Compound & Space group & Theory & Remark & Net moment per formula unit [μB] \\
\hline
NbO(PO4) & P-1 & DFT-r2SCAN & - & 0.00 \\
CrFeCo4Al2 & R-3m, no. 166 & DFT-PBEsol & - & 8.00 \\
CaPb(OH)4 & P2/m, no. 10 & r2SCAN+rVV10 & - & 0.00 \\
MgCN2 & R-3m, no. 166 & r2SCAN+rVV10 & - & 0.00 \\
Mn3FeAl4 & I4/mmm & DFT-r2SCAN & - & 0.00 \\
Mg3NbN & P-3m1, no. 164 & DFT-PBEsol & - & 0.00 \\
YScP & Pnma, no. 62 & DFT-PBEsol & - & 0.00 \\
L21 MnCu2In & - & DFT-r2SCAN & - & 3.98 \\
Cs2RbPtO2 & Pnnm, no. 58 & r2SCAN+rVV10 & - & 0.00 \\
GdMgRuB6 & P2/m, no. 10 & DFT-r2SCAN & the magnetic order is undecided & 6.94 \\
infinite-layer YNiO2 & P4/mmm & DFT-PBEsol & doubtful & 0.15 \\
Mn3FeV2F12 & P2, no. 3 & r2SCAN+U & - & 13.00 \\